Simulation summary

[r²SCAN+rVV10 with HSE06 band edges] F-43m SiGe(110) on Cmc21 Bi2SiO5(110): barrier height for holes going from the film to the substrate = 2.57 eV, barrier height for electrons going from the substrate to the film = -0.155 eV
[r²SCAN+rVV10 with HSE06 band edges] germanium(110) [Fd-3m] on ScAl3N4(010) [Cm] [wurtzite (11-20)]: barrier height for holes going from the film to the substrate = 2.94 eV, barrier height for electrons going from the substrate to the film = -1.43 eV
[r²SCAN+rVV10 with HSE06 band edges] gallium oxide (10-11) [R-3c] on magnesium tungstate (010) [P2/c]: barrier height for holes going from the film to the substrate = -0.03 eV, barrier height for electrons going from the substrate to the film = -0.21 eV
[r²SCAN+rVV10 with HSE06 band edges] beryllium selenide (110) [F-43m] on molybdenum diselenide (0001) [P63/mmc], fit 2: barrier height for holes going from the film to the substrate = -1.10 eV, barrier height for electrons going from the substrate to the film = 0.835 eV
[r²SCAN+rVV10 with HSE06 band edges] R-3m Ge4As2Te7(0001) on R-3 SbI3(0001): barrier height for holes going from the film to the substrate = 1.66 eV, barrier height for electrons going from the substrate to the film = -0.361 eV
[r²SCAN+rVV10 with HSE06 band edges] silver oxide (110) [Pn-3m] on gallium phosphide (110) [F-43m]: barrier height for holes going from the film to the substrate = -0.65 eV, barrier height for electrons going from the substrate to the film = -1.83 eV
[r²SCAN+rVV10 with HSE06 band edges] P4/nmm BiOCl(001) on Pm-3m SrTiO3(100): barrier height for holes going from the film to the substrate = -1.90 eV, barrier height for electrons going from the substrate to the film = -1.87 eV
[r²SCAN+rVV10 with HSE06 band edges] BaMg2P2(0001) [P-3m1] on barium aluminate (0001) [P6322]: barrier height for holes going from the film to the substrate = 3.71 eV, barrier height for electrons going from the substrate to the film = -0.17 eV